Computed values

SrCaIrAl in R3m by r2SCAN+rVV10 -> ε2 at 3 eV excluding the intraband (Drude) term 6.5, ε2 at 5 eV excluding the intraband (Drude) term 2.9
Y6Ni2Rh in Immm by r²SCAN -> orbital-resolved DOS at EF for Y 4d (eV⁻¹ per Y atom) 0.83, orbital-resolved DOS at EF for Ni 3d (eV⁻¹ per Ni atom) 0.38, orbital-resolved DOS at EF for Rh 4d (eV⁻¹ per Rh atom) 0.22